Formula	Symmetry	Functional	Result	lab value
potassium hydrogen phosphoramidate (KPO3NH3)	P21/c	DFT (r2SCAN)	heat capacity at 50 K and constant volume 25.2 J/(mol K); heat capacity at 100 K and constant volume 55.8 J/(mol K); heat capacity at 200 K and constant volume 91.8 J/(mol K); heat capacity at 298 K and constant volume 115.2 J/(mol K); heat capacity at 600 K and constant volume 158.4 J/(mol K); heat capacity at 1000 K and constant volume 186.3 J/(mol K)	-
InY2N	R-3m	DFT (r2SCAN)	E_hull 97 meV/atom; atomisation energy per atom 5.06 eV/atom; D(E_F) 0.51 per eV per atom; unrenormalised electronic heat capacity coefficient 4.84 mJ/(mol K²); mass per unit volume 6.02 g cm⁻³	-
In3Pt4PdSr2	P-4m2	DFT (r2SCAN)	E_hull 84 meV/atom; atomisation energy per atom 4.49 eV/atom; D(E_F) 0.51 per eV per atom; unrenormalised electronic heat capacity coefficient 12.1 mJ/(mol K²); mass per unit volume 10.65 g cm⁻³; E_form (SOC) -0.694 eV/atom	-
Rh4Cu	I4/m	DFT (r2SCAN)	E_hull 34 meV/atom; atomisation energy per atom 5.10 eV/atom; D(E_F) 1.11 per eV per atom; unrenormalised electronic heat capacity coefficient 13.05 mJ/(mol K²); mass per unit volume 11.82 g cm⁻³	Rh0.8Cu0.2 (alloy, Fm-3m): Sommerfeld coefficient 2.7 mJ/(mol K²) (low-temperature heat capacity)